AlMgY2 (Immm); MS0; density of states within about 0.4 eV of the Fermi energy: 0.532 states/eV per atom
Co7Rh3 (P-6m2); optB88-vdW; density of states within about 0.4 eV of the Fermi energy: 1.232 states/eV per atom; DOS spin polarization near EF: -14.08 %; largest local spin magnetic moment μ_spin: 1.719 μB
Al2GaInLa (Cmcm); DFT-HSE06; density of states within about 0.4 eV of the Fermi energy: 0.400 states/eV per atom; highest Γ-point phonon frequency of the simulation cell: 289.5 cm^-1; mixing enthalpy with respect to I4/mmm LaGa2Al2 and I4/mmm LaIn2Al2: 5.042 meV per atom
Zn5Ir6Al (Immm); DFT-PBEsol; density of states within about 0.4 eV of the Fermi energy: 0.726 states/eV per atom; GH: 98.55 GPa; modulus of elasticity (Hill average): 259.9 GPa; Poisson's ratio (Voigt–Reuss–Hill average): 0.319; isotropic aggregate VP: 4.872 km s⁻¹; polycrystalline transverse sound velocity: 2.514 km s⁻¹